Computed values

formula & symmetry & method & remark & r2SCAN+U phonon thermal conductivity in the a direction at 300 K from Boltzmann transport theory [W/mK] & lattice thermal conductivity along the b axis at 300 K (BTE, r2SCAN+U) [W/mK] & phonon thermal conductivity in the c direction at 300 K from the BTE with r2SCAN+U force constants [W/mK] & r2SCAN+U Boltzmann-transport lattice thermal conductivity κ_l along the highest-κ direction at 300 K [W/mK] & directionally averaged isotopically pure lattice thermal conductivity κ_lat at 300 K from the Boltzmann transport equation with r²SCAN+U [W/mK] \\
\hline
NiUO4 & Imma & r²SCAN+U & without scattering by spins & 7.23 & 7.25 & 5.84 & 7.25 & 6.79 \\
monoclinic Zn2MnTa2O8 & C2/c, monoclinic & r²SCAN+U & without scattering by spins & 3.14 & 3.67 & 5.35 & 5.35 & 4.07 \\